First-principles data

crystal & symmetry & system & theory & result \\
\hline
Sc8RuSn2 & Immm & 99Ru Mössbauer spectrum & DFT (r2SCAN) & Ru Mössbauer isomer shift with respect to ruthenium metal 0.15 mm/s; eQV_zz(Ru) -1.07 mm/s; electric field gradient (EFG) V$_{zz}$ at ruthenium nuclei -13.8 ×10²¹ V/m²; asymmetry parameter of the electric field gradient at Ru 0.29 \\
orthorhombic yttrium telluride (Y$_{3}$Te$_{4}$) & Pbam & - & r2SCAN+rVV10 & unscreened Drude plasma energy 2.18 eV; minimum unscreened ħω_p over polarizations 1.67 eV; lowest plasmon excitation energy 15.81 eV; interband transition threshold 0.47 eV; solar energy absorption of an opaque layer 73 %; fraction of daylight transmitted by a 10-nm-thick film 65 % \\
orthorhombic Mg-Ga-Sn compound Mg$_{6}$Ga$_{5}$Sn & Cmmm & - & DFT (r2SCAN) & ⟨q$_{Bader}$⟩(Mg) 1.51 e; ⟨q$_{Bader}$⟩(Ga) -1.48 e; ⟨q$_{Bader}$⟩(Sn) -1.69 e \\
hexagonal magnesium nickel arsenide (Mg$_{2}$Ni$_{3}$As) & P6$_{3}$/mmc & - & DFT (r2SCAN) & mean atomic volume 13 Å³ per atom \\
monoclinic Cs$_{2}$SiTe$_{2}$S & C2/m & - & r2SCAN+rVV10 & Pugh's ratio B/G 2.04; P-wave velocity V$_{P}$ 2.21 km s⁻¹; shear wave velocity 1.20 km s⁻¹; average speed of sound 1.34 km s⁻¹; Debye temperature 116 K; minimum lattice contribution to the thermal conductivity 0.22 W/(m·K) \\
tetragonal Sr-La-Pd-Sn compound Sr$_{2}$LaPd$_{4}$Sn$_{3}$ & P$\bar{4}$m2 & - & DFT (r2SCAN) & imaginary part of the interband dielectric function at 0.5 eV 52; imaginary part of the interband dielectric function at 0.75 eV 42; imaginary part of the interband dielectric function at 1 eV 31; imaginary part of the interband dielectric function at 1.25 eV 24; imaginary part of the interband dielectric function at 1.5 eV 22; imaginary part of the interband dielectric function at 2 eV 9.7 \\
orthorhombic Al$_{5}$P$_{3}$S$_{3}$ & Pmm2 & - & DFT (r2SCAN) & C$_{44}$ 34.9 GPa; C$_{55}$ 48.9 GPa; C$_{66}$ 16.6 GPa \\
C10H10N6O & C2/c & - & hybrid DFT (HSE06) & computed minimum direct band gap 4.34 eV; computed band-gap energy (incl. SOC) 4.34 eV \\